CaY2Pt (Cmcm); r2SCAN; nearest neighbours (Y–Pt): 2.89 Å; nearest neighbours (Ca–Pt): 3.12 Å
MgZr2TaN4 (P2/m); r2SCAN; nearest neighbours (Mg–N): 2.18 Å; nearest neighbours (Ta–N): 2.18 Å; nearest neighbours (Zr–N): 2.25 Å
Ti3NiRu2 (P4/mmm); r2SCAN; nearest neighbours (Ti–Ni): 2.61 Å; nearest neighbours (Ti–Ru): 2.64 Å
CaPd3Sn2 (P6/mmm); r2SCAN; nearest neighbours (Pd–Sn): 2.69 Å; nearest neighbours (Ca–Sn): 3.38 Å
TmP5O14 (C2/c); r2SCAN; nearest neighbours (P–O): 1.46 Å; nearest neighbours (Tm–O): 2.23 Å
Na2PbUF8 (Pmmm); r2SCAN+U; nearest neighbours (U–F): 2.22 Å; nearest neighbours (Na–F): 2.31 Å; nearest neighbours (Pb–F): 2.47 Å
Ti3Ge (Pmmn); r2SCAN; nearest neighbours (Ti–Ti): 2.70 Å; nearest neighbours (Ti–Ge): 2.72 Å
Pt2Ag7Au2 (C2/m); r2SCAN; nearest neighbours (Ag–Ag): 2.71 Å; nearest neighbours (Pt–Pt): 2.75 Å; nearest neighbours (Pt–Ag): 2.76 Å; nearest neighbours (Ag–Au): 2.79 Å; nearest neighbours (Au–Au): 2.79 Å
LiWSb2O8 (Cmmm); r2SCAN+U; nearest neighbours (W–O): 1.94 Å; nearest neighbours (Sb–O): 1.96 Å; nearest neighbours (Li–O): 2.06 Å
Ag5Al (Cm); r2SCAN; nearest neighbours (Ag–Al): 2.78 Å; nearest neighbours (Ag–Ag): 2.83 Å
Ba2PtAuN (P4/mmm); r2SCAN+rVV10; nearest neighbours (Pt–N): 1.91 Å; nearest neighbours (Ba–N): 2.85 Å; nearest neighbours (Ba–Au): 3.44 Å
Ba2MgPd (R3m); r2SCAN+rVV10; nearest neighbours (Mg–Pd): 2.69 Å; nearest neighbours (Ba–Pd): 3.49 Å; nearest neighbours (Ba–Mg): 3.51 Å
CsCuH2 (R-3m); r2SCAN; nearest neighbours (Cu–H): 1.69 Å; nearest neighbours (Cs–H): 2.88 Å
Li6CaI8 (Fm-3m); r2SCAN+rVV10; nearest neighbours (Li–I): 3.01 Å; nearest neighbours (Ca–I): 3.08 Å
La2Ag3Al5 (Ibam); r2SCAN; nearest neighbours (Ag–Al): 2.56 Å; nearest neighbours (La–Al): 3.33 Å
VPd9Sn2 (P4/mmm); r2SCAN; nearest neighbours (Pd–Pd): 2.73 Å; nearest neighbours (V–Pd): 2.73 Å; nearest neighbours (Pd–Sn): 2.80 Å